DFT results

When Zn3Fe4O6F6 (space group I-42m) is calculated with PBE+U, the conventional cell volume is 553.7 Å³ and the number of formula units Z is 2.
We ran SevenNet-l3i5 (machine-learned potential) on Au2 Ge1 In1 Ni2 Pd2 (space group #156) and found that its conventional cell volume (16 atoms) is 259.2 Å³.
When Al11 Ru1 Sr1 (space group #12) is calculated with r2SCAN, the conventional cell volume (Z = 2) is 448.0 Å³.
When ZrS2 (space group Fm-3m) is calculated with PBEsol, the conventional cell volume (Z = 4) is 238.3 Å³.
We ran r2SCAN on delta-TaNi3 and found that its conventional cell volume is 96.15 Å³ and its number of atoms in the cell is 8.
We ran r2SCAN on Hf1 O6 S2 Sn1 Zr2 (space group #42) and found that its conventional cell volume (48 atoms) is 710.4 Å³ and its volume per atom is 14.80 Å³.
When As6 Mg1 S1 Si3 Zn3 (space group #146) is calculated with r2SCANh, the conventional cell volume (hexagonal axes) is 910.1 Å³ and the number of atoms in the cell is 42.
We ran PBE+D3(BJ) on 3R-NbSe2 and found that its conventional cell volume (hexagonal axes, Z = 3) is 187.7 Å³.
When La2 Lu2 S4 Se1 Te1 (space group #5) is calculated with HSE06, the conventional cell volume (20 atoms) is 618.1 Å³.
When Bi1 Te2 Tl1 (space group #166) is calculated with PBEsol, the conventional cell volume (hexagonal axes, Z = 3) is 405.1 Å³.
When N2 Ti1 Zr1 (space group #59) is calculated with PBE, the conventional cell volume is 87.00 Å³ and the number of formula units Z is 2.
When Ba1 Ca1 Sr2 Zn1 (space group #123) is calculated with r2SCAN, the conventional cell volume is 239.7 Å³ and the number of formula units Z is 1.
We ran rev-vdW-DF2 on Ag1 C1 O3 (space group #40) and found that its conventional cell volume (Z = 4) is 299.0 Å³.
We ran r2SCAN+D3(BJ) on Bi4 Te3 (space group #166) and found that its conventional cell volume (hexagonal axes, 42 atoms) is 1471 Å³.
We ran PBEsol on VW (space group Fd-3m) and found that its conventional cell volume (Z = 8) is 229.3 Å³.
We ran MS-B86bl on Al3 Ge2 Nb1 O14 Sr3 (space group #150) and found that its conventional cell volume is 312.7 Å³ and its number of atoms in the cell is 23.
When Ti4 V1 (space group #2) is calculated with r2SCAN, the conventional cell volume (5 atoms) is 83.80 Å³.
When Hf3 In3 Ti2 (space group #71) is calculated with HSE03, the conventional cell volume is 328.3 Å³ and the number of formula units Z is 2.
We ran PBEsol on zinc-blende SnC and found that its conventional cell volume (8 atoms) is 127.1 Å³.
We ran r2SCAN on CaLa3H11 (space group Pm-3m) and found that its conventional cell volume is 173.1 Å³ and its number of formula units Z is 1.
We ran r2SCAN on O2 Ti1 (space group #10) and found that its conventional cell volume (Z = 23) is 751.4 Å³ and its volume per atom is 10.89 Å³.
We ran PET-OMAD-S (machine-learned potential) on Ga8PAs6Sb (space group Pmm2) and found that its conventional cell volume is 368.4 Å³ and its number of formula units Z is 1.
We ran r2SCAN+rVV10 on C8H14F2O5 (space group #2) and found that its conventional cell volume (58 atoms) is 479.1 Å³.
We ran PET-OMat-S (machine-learned potential) on CuPt-ordered Ga2AsSb (space group R3m) and found that its conventional cell volume (hexagonal axes) is 322.9 Å³ and its number of formula units Z is 3.
We ran HSE06+D3(BJ) on TiSnS3Te (space group P3m1) and found that its conventional cell volume is 130.4 Å³ and its number of atoms in the cell is 6.
When K2 Nb1 O6 Sb1 (space group #225) is calculated with PBE, the conventional cell volume (Z = 4) is 519.6 Å³.
We ran r2SCAN on S3 Th2 (space group #62) and found that its conventional cell volume is 470.2 Å³ and its number of formula units Z is 4.
We ran r2SCAN on Al3 Mo4 O20 U1 (space group #2) and found that its conventional cell volume is 840.0 Å³ and its number of atoms in the cell is 56.
When Cl8 K6 Sr1 (space group #225) is calculated with HSE06, the conventional cell volume is 2054 Å³, the number of formula units Z is 4 and the volume per atom is 34.24 Å³.
We ran HSE06 on As1 H1 Sr1 (space group #11) and found that its conventional cell volume is 134.4 Å³ and its number of formula units Z is 2.
When Cd1 Se4 Si1 Tl2 (space group #121) is calculated with PBEsol, the conventional cell volume is 416.7 Å³ and the number of formula units Z is 2.
We ran MS-PBEl on Bi2 Nb1 Si2 Zr1 (space group #99) and found that its conventional cell volume (Z = 1) is 122.1 Å³.